{"compound": "FeCoAs", "space_group": "F-43m", "method": "r2SCAN", "magnetic moment [μB/formula unit]": 4.00}
{"compound": "CuPt-ordered InGaAs2", "space_group": "R3m", "method": "r2SCAN+rVV10", "magnetic moment [μB/formula unit]": 0.00}
{"compound": "Ir3RuNa4Ge4", "space_group": "Pm", "method": "r2SCAN", "magnetic moment [μB/formula unit]": 0.00}
{"compound": "Ir3MnO8", "space_group": "R-3m", "method": "rev-vdW-DF2", "remark": "another spin order may be lower", "magnetic moment [μB/formula unit]": 2.38}
{"compound": "Np2CeBa3O9", "space_group": "P-3m1", "method": "r2SCAN+U", "magnetic moment [μB/formula unit]": 0.00}
{"compound": "BiTa7O19", "space_group": "P-6c2", "method": "r2SCANh", "magnetic moment [μB/formula unit]": 0.00}
{"compound": "Zr4Y2Li2NaN8", "space_group": "P3m1", "method": "PBEsol", "magnetic moment [μB/formula unit]": 0.00}
{"compound": "wurtz-stannite HgCu2SiS4", "method": "HSE06", "magnetic moment [μB/formula unit]": 0.00}
{"compound": "Zn4KSb3", "space_group": "P-6m2", "method": "PBE", "magnetic moment [μB/formula unit]": 0.00}
{"compound": "Sc4CP", "space_group": "C2/c", "method": "r2SCAN", "magnetic moment [μB/formula unit]": 0.73}
{"compound": "Pd4Fe3", "space_group": "I4/mmm", "method": "r2SCAN", "magnetic moment [μB/formula unit]": 10.8}
{"compound": "Hf5K4O12", "space_group": "P-3m1", "method": "r2SCAN", "magnetic moment [μB/formula unit]": 0.00}
{"compound": "AgPd3Sc", "space_group": "Cm", "method": "PBEsol", "magnetic moment [μB/formula unit]": 0.00}
{"compound": "Pb3P4O13", "space_group": "P-1", "method": "HSE06", "magnetic moment [μB/formula unit]": 0.00}
{"compound": "gamma-nickel(II) orthosilicate", "method": "HSEsol", "remark": "in its own antiferromagnetic order", "magnetic moment [μB/formula unit]": 0.00}
{"compound": "AlNaTe2", "space_group": "I4/mcm", "method": "r2SCAN+rVV10", "magnetic moment [μB/formula unit]": 0.00}
{"compound": "Ni2Te", "space_group": "P63/mmc", "method": "r2SCAN", "magnetic moment [μB/formula unit]": 0.00}
{"compound": "V3CsTe3", "space_group": "P-1", "method": "r2SCAN+rVV10", "magnetic moment [μB/formula unit]": 0.00}
{"compound": "VCoSr2O6", "space_group": "P4/mmm", "method": "PBEsol", "remark": "another spin order may be lower", "magnetic moment [μB/formula unit]": 1.91}
{"compound": "Ga2Cu2Y", "space_group": "P4/nmm", "method": "r2SCAN", "magnetic moment [μB/formula unit]": 0.00}
{"compound": "Co4Ti4Si7", "space_group": "I4/mmm", "method": "r2SCAN", "magnetic moment [μB/formula unit]": 0.00}
{"compound": "Heusler Co2MnTi", "space_group": "Fm-3m", "method": "r2SCAN", "magnetic moment [μB/formula unit]": 5.01}
{"compound": "Zr2MoO6", "space_group": "P-1", "method": "HSE06", "magnetic moment [μB/formula unit]": 0.00}
{"compound": "MoNbCo2S6", "space_group": "P1", "method": "r2SCAN+rVV10", "remark": "the magnetic order is undecided", "magnetic moment [μB/formula unit]": 0.00}